CuAl<sub>x</sub>B<sub>1−x</sub>Se<sub>2</sub> (x = 0.25) (I-42d), substitutionally disordered alloy by DFT-HSE06 → calculated electronic band gap E<sub>g</sub> with SOC included 2.50 eV
AlBiPd2 (P4/mmm, No. 123) by DFT-HSE06 → calculated electronic band gap E<sub>g</sub> with SOC included 0.00 eV
AlBi3Hf2 (P-4m2, No. 115) by DFT-r2SCAN → calculated electronic band gap E<sub>g</sub> with SOC included 0.00 eV
Mg3MoN4 (I-43m) by DFT-HSE06 → calculated electronic band gap E<sub>g</sub> with SOC included 2.01 eV, energy relative to competing phases 115 meV/atom
Ru<sub>2</sub>TaIn (P4/mmm) by DFT-r2SCAN → calculated electronic band gap E<sub>g</sub> with SOC included 0.00 eV
Sr<sub>2</sub>Pt<sub>4</sub>AgSi<sub>3</sub> (P-4m2) by DFT-r2SCAN → calculated electronic band gap E<sub>g</sub> with SOC included 0.00 eV
Cu<sub>2</sub>Zn<sub>0.875</sub>Mg<sub>0.125</sub>SiS<sub>4</sub> (Pmn2<sub>1</sub>), substitutionally disordered alloy by DFT-HSE06 → calculated electronic band gap E<sub>g</sub> with SOC included 2.69 eV, calculated band-gap bowing 0.29 eV
Cu<sub>5</sub>Au<sub>5</sub>Zn<sub>2</sub> (C2/m) by DFT-r2SCAN → calculated electronic band gap E<sub>g</sub> with SOC included 0.00 eV
Pt8ZnAl2 (C2/m) by DFT-r2SCAN → calculated electronic band gap E<sub>g</sub> with SOC included 0.00 eV
SbAs3 (Pmmn) by DFT-r2SCAN → calculated electronic band gap E<sub>g</sub> with SOC included 0.00 eV
Tl<sub>4</sub>SeS<sub>2</sub> (Cmcm) by r2SCAN+rVV10 → calculated electronic band gap E<sub>g</sub> with SOC included 0.00 eV
YSc<sub>3</sub>Ir<sub>4</sub> (P4/mmm) by DFT-r2SCAN → calculated electronic band gap E<sub>g</sub> with SOC included 0.00 eV
Ba4SnP (C2/c) by DFT-r2SCAN → calculated electronic band gap E<sub>g</sub> with SOC included 0.00 eV
CaBi2Cu2O4Se2 (I4/mmm) by DFT-HSE06 → calculated electronic band gap E<sub>g</sub> with SOC included 0.00 eV
FeNi<sub>2</sub>Pt (I-4m2) by DFT-r2SCAN → calculated electronic band gap E<sub>g</sub> with SOC included 0.00 eV
La2AuIn2 (C2/m) by DFT-r2SCAN → calculated electronic band gap E<sub>g</sub> with SOC included 0.00 eV